{"compound": "olivine LiInGeO4", "method": "HSE06", "total magnetic moment per atom [μB per atom]": 0.0}
{"compound": "AgMnF6", "space_group": "P-1, no. 2", "method": "r2SCAN+U", "total magnetic moment per atom [μB per atom]": 0.2}
{"compound": "NaBC7", "space_group": "P1, no. 1", "method": "r2SCAN", "total magnetic moment per atom [μB per atom]": 0.0}
{"compound": "ScTiC", "space_group": "R-3m, no. 166", "method": "r2SCAN", "total magnetic moment per atom [μB per atom]": 0.0}